{"compound": "tetragonal Zr2Ru5GeSi2", "space_group": "P4/mbm", "method": "DFT (r2SCAN)", "⟨q_Bader⟩(Zr) [e]": 1.69, "⟨q_Bader⟩(Ru) [e]": -0.96, "⟨q_Bader⟩(Ge) [e]": 0.15, "⟨q_Bader⟩(Si) [e]": 0.63}